Computed values

- Nb3Al5 in Fmm2: SCAN density of states within about 0.2 eV of the Fermi energy 0.630 states/eV per atom
- AgCuAu2Sn2 in Immm: SCAN density of states within about 0.2 eV of the Fermi energy 0.307 states/eV per atom
- Mn3CrRu4 in Im-3m: AM05 density of states within about 0.2 eV of the Fermi energy 0.863 states/eV per atom, spin polarization around the Fermi energy 42.58 %, maximum site-projected spin moment 2.918 μB
- La2OsIrSi4 in Amm2: DFT (r2SCAN) density of states within about 0.2 eV of the Fermi energy 0.402 states/eV per atom